Calculated properties

| crystal | symmetry | theory | remark | result |
|---|---|---|---|---|
| TaTiN2 (tantalum titanium nitride) | Pmn2_1 | DFT-PBEsol | - | conventional cell volume (8 atoms) 99.07 Å³; volume per atom 12.38 Å³ |
| intermetallic CaPtZn3 | Cmcm | DFT-PBEsol | - | conventional cell volume 364.3 Å³; number of atoms in the cell 20; volume per atom 18.22 Å³ |
| LaCrGe3 | P63/mmc | PET-OMat-S (machine-learned potential) | - | conventional cell volume (10 atoms) 192.7 Å³ |
| Hf3C2Te | P6_3/mmc | r2SCAN+rVV10 | - | conventional cell volume 187.4 Å³; number of formula units Z 2; volume per atom 15.62 Å³ |
| Y2AuSe (yttrium gold selenide) | Cmcm | DFT-r2SCAN | - | conventional cell volume (Z = 4) 386.6 Å³; volume per atom 24.16 Å³ |
| intermetallic Na11Hg2Cd2 | C222 | DFT-r2SCAN | - | conventional cell volume (30 atoms) 941.4 Å³; volume per atom 31.38 Å³ |
| C24H20I2N4O10 | P-1 | r2SCAN+rVV10 | - | conventional cell volume (60 atoms) 620.4 Å³ |
| EuBeF4 | I41/amd | DFT-r2SCAN | - | conventional cell volume 331.7 Å³; number of atoms in the cell 24 |
| NiCrF6 (nickel chromium fluoride) | R-3 | DFT-PBEsol | - | conventional cell volume (hexagonal axes) 272.5 Å³; number of atoms in the cell 24 |
| Al2PAs | P3m1 | PET-MAD-S 1.6 (machine-learned potential) | - | conventional cell volume 86.93 Å³; number of atoms in the cell 4 |
| Na4In2SbAs | P4/mmm | revPBE | - | conventional cell volume 215.8 Å³; number of formula units Z 1 |
| VS2 (vanadium sulfide) | P-3m1 | vdW-DF-C09 | - | conventional cell volume 49.00 Å³; number of atoms in the cell 3 |
| Zn8Ti7GeN16 | P1 | r2SCANh | - | conventional cell volume (32 atoms) 378.9 Å³ |
| ScP (scandium phosphide) | P6_3/mmc | DFT-r2SCAN | - | conventional cell volume 153.1 Å³; number of formula units Z 4 |
| Y2Se2S | Cmcm | r2SCAN+rVV10 | - | conventional cell volume (Z = 4) 489.0 Å³ |
| LiMgNi2Ti8N12 | C2/m | DFT-r2SCAN | - | conventional cell volume (Z = 2) 487.2 Å³ |
| Rb3SiF7 | P4/mbm | PBE0 | - | conventional cell volume 376.6 Å³; number of formula units Z 2 |
| MgCd3O4 (magnesium cadmium oxide) | Pmmm | DFT-PBEsol | - | conventional cell volume 98.02 Å³; number of formula units Z 1 |
| Hf3Ti2Se7Te3 | P3m1 | r2SCAN+D3(BJ) | - | conventional cell volume (15 atoms) 381.6 Å³; volume per atom 25.44 Å³ |
| Heusler ScCu2In | Fm-3m | DFT-PBEsol | - | conventional cell volume (16 atoms) 252.0 Å³ |
| intermetallic La5FePb3 | P6_3/mcm | DFT-r2SCAN | - | conventional cell volume 585.4 Å³; number of atoms in the cell 18 |
| K2ThSb2 (potassium thorium antimonide) | P-3m1 | r2SCAN+rVV10 | - | conventional cell volume (Z = 1) 185.4 Å³; volume per atom 37.08 Å³ |
| Cs2KRbCa4Bi4 | I4mm | DFT-r2SCAN | - | conventional cell volume (24 atoms) 1056 Å³ |
| SnSO4 | C2 | DFT-PBE | - | conventional cell volume 192.4 Å³; number of formula units Z 2; volume per atom 16.03 Å³ |
| tetragonal SrHfO3 | I4/mcm | vdW-DF | - | conventional cell volume 286.9 Å³; number of atoms in the cell 20 |
| SrNiAgGa | R3m | DFT-PBEsol | - | conventional cell volume (hexagonal axes, 12 atoms) 253.5 Å³; volume per atom 21.13 Å³ |
| intermetallic Ti2Ir | Fd-3m | DFT-r2SCAN | - | conventional cell volume 1577 Å³; number of atoms in the cell 96 |
| intermetallic FeIr2Ga2Al | P4/nmm | DFT-r2SCAN | - | conventional cell volume (12 atoms) 162.1 Å³ |
| VMnGaC (vanadium manganese gallium carbide) | P6_3mc | r2SCAN+rVV10 | doubtful | conventional cell volume 93.24 Å³; number of formula units Z 2 |
| Ca2FeAgO6 (calcium iron silver oxide) | R-3 | MS-PBEl | - | conventional cell volume (hexagonal axes) 353.7 Å³; number of atoms in the cell 30; volume per atom 11.79 Å³ |
| GaB (gallium boride) | R3m | r2SCAN+SOC | - | conventional cell volume (hexagonal axes, 12 atoms) 144.5 Å³; volume per atom 12.04 Å³ |
| GeSi3O8 | Cc | DFT-r2SCAN | - | conventional cell volume 567.4 Å³; number of formula units Z 4 |